crystal  method  remark  harmonic heat capacity (500 K) [J/(g K)]  harmonic heat capacity (600 K) [J/(g K)]
amorphous Hf75Si9Zr9Ta7 oxide  r2SCAN+rVV10  a learned potential made the glass  0.351  0.364